Pd5InP (P4/mmm) by DFT (r2SCAN) -> phonon-limited resistivity at room temperature along the most conductive direction (r2SCAN) 9.47 μΩ-cm
Be2Th3Si3H (#189) by DFT (r2SCAN) -> phonon-limited resistivity at room temperature along the most conductive direction (r2SCAN) 57.99 μΩ-cm, resistivity ratio of the least conductive to the most conductive direction at the r2SCAN level 1.43, electrical resistivity due to phonon scattering at 77 K, calculated with Ziman's formula and the r2SCAN functional 7.18 μΩ-cm, phonon-limited (1/ρ)(dρ/dT) at room temperature 0.40 % per K, Drude relaxation time at room temperature (r2SCAN) 12.4 fs, plasma energy ħω_p (r2SCAN) 2.47 eV
ordered TaW0.5Mo0.5 (#225) by DFT (r2SCAN) -> phonon-limited resistivity at room temperature along the most conductive direction (r2SCAN) 6.27 μΩ-cm, resistivity ratio of the least conductive to the most conductive direction at the r2SCAN level 1, electrical resistivity due to phonon scattering at 77 K, calculated with Ziman's formula and the r2SCAN functional 0.86 μΩ-cm, r2SCAN phonon-limited TCR at room temperature 0.368 % per K, Drude relaxation time at room temperature (r2SCAN) 12.3 fs, plasma energy ħω_p (r2SCAN) 7.96 eV
HgY (#221) by DFT (r2SCAN) -> phonon-limited resistivity at room temperature along the most conductive direction (r2SCAN) 31.93 μΩ-cm, resistivity ratio of the least conductive to the most conductive direction at the r2SCAN level 1, electrical resistivity due to phonon scattering at 77 K, calculated with Ziman's formula and the r2SCAN functional 7.08 μΩ-cm, r2SCAN phonon-limited TCR at room temperature 0.341 % per K, Drude relaxation time at room temperature (r2SCAN) 6.5 fs, plasma energy ħω_p (r2SCAN) 4.87 eV
LiSc2TcAg2 (P4/mmm) by DFT (r2SCAN) -> phonon-limited resistivity at room temperature along the most conductive direction (r2SCAN) 8.39 μΩ-cm, resistivity ratio of the least conductive to the most conductive direction at the r2SCAN level 3.09, electrical resistivity due to phonon scattering at 77 K, calculated with Ziman's formula and the r2SCAN functional 2.51 μΩ-cm, r2SCAN phonon-limited TCR at room temperature 0.36 % per K, Drude relaxation time at room temperature (r2SCAN) 13.6 fs, plasma energy ħω_p (r2SCAN) 4.86 eV
YSiH (#63) by DFT (r2SCAN) -> phonon-limited resistivity at room temperature along the most conductive direction (r2SCAN) 11.68 μΩ-cm, resistivity ratio of the least conductive to the most conductive direction at the r2SCAN level 2.52, electrical resistivity due to phonon scattering at 77 K, calculated with Ziman's formula and the r2SCAN functional 2.23 μΩ-cm, phonon-limited (1/ρ)(dρ/dT) at room temperature 0.434 % per K, Drude relaxation time at room temperature (r2SCAN) 21.9 fs, plasma energy ħω_p (r2SCAN) 3.48 eV
PdLiH (#123) by DFT (r2SCAN) -> phonon-limited resistivity at room temperature along the most conductive direction (r2SCAN) 2.75 μΩ-cm, resistivity ratio of the least conductive to the most conductive direction at the r2SCAN level 1.71, electrical resistivity due to phonon scattering at 77 K, calculated with Ziman's formula and the r2SCAN functional 0.37 μΩ-cm, r2SCAN phonon-limited TCR at room temperature 0.537 % per K, Drude relaxation time at room temperature (r2SCAN) 28.1 fs, plasma energy ħω_p (r2SCAN) 6.76 eV
Ti2SbP (P63/mmc) by DFT (r2SCAN) -> phonon-limited resistivity at room temperature along the most conductive direction (r2SCAN) 27.10 μΩ-cm, resistivity ratio of the least conductive to the most conductive direction at the r2SCAN level 1.26, electrical resistivity due to phonon scattering at 77 K, calculated with Ziman's formula and the r2SCAN functional 2.88 μΩ-cm, r2SCAN phonon-limited TCR at room temperature 0.40 % per K, Drude scattering time τ at room temperature 30.5 fs, plasma energy ħω_p (r2SCAN) 2.26 eV
LiRh2Sn (Fm-3m) by DFT (r2SCAN) -> phonon-limited resistivity at room temperature along the most conductive direction (r2SCAN) 3.94 μΩ-cm, resistivity ratio of the least conductive to the most conductive direction at the r2SCAN level 1, electrical resistivity due to phonon scattering at 77 K, calculated with Ziman's formula and the r2SCAN functional 0.62 μΩ-cm, r2SCAN phonon-limited TCR at room temperature 0.37 % per K, Drude relaxation time at room temperature (r2SCAN) 36.9 fs, plasma energy ħω_p (r2SCAN) 5.80 eV
BeNiSi (#216) by DFT (r2SCAN) -> phonon-limited resistivity at room temperature along the most conductive direction (r2SCAN) 16.22 μΩ-cm, resistivity ratio of the least conductive to the most conductive direction at the r2SCAN level 1, electrical resistivity due to phonon scattering at 77 K, calculated with Ziman's formula and the r2SCAN functional 2.68 μΩ-cm, phonon-limited (1/ρ)(dρ/dT) at room temperature 0.37 % per K, Drude relaxation time at room temperature (r2SCAN) 3.9 fs, plasma energy ħω_p (r2SCAN) 8.75 eV
Cu2YbGe2 (#139) by DFT (r2SCAN) -> phonon-limited resistivity at room temperature along the most conductive direction (r2SCAN) 7.85 μΩ-cm, resistivity ratio of the least conductive to the most conductive direction at the r2SCAN level 1.47, electrical resistivity due to phonon scattering at 77 K, calculated with Ziman's formula and the r2SCAN functional 1.78 μΩ-cm, r2SCAN phonon-limited TCR at room temperature 0.356 % per K, Drude scattering time τ at room temperature 20.3 fs, plasma energy ħω_p (r2SCAN) 4.91 eV
Cu2NaP2 (#139) by DFT (r2SCAN) -> phonon-limited resistivity at room temperature along the most conductive direction (r2SCAN) 8.65 μΩ-cm, resistivity ratio of the least conductive to the most conductive direction at the r2SCAN level 1.38, electrical resistivity due to phonon scattering at 77 K, calculated with Ziman's formula and the r2SCAN functional 1.45 μΩ-cm, r2SCAN phonon-limited TCR at room temperature 0.38 % per K, Drude relaxation time at room temperature (r2SCAN) 21.2 fs, plasma energy ħω_p (r2SCAN) 4.66 eV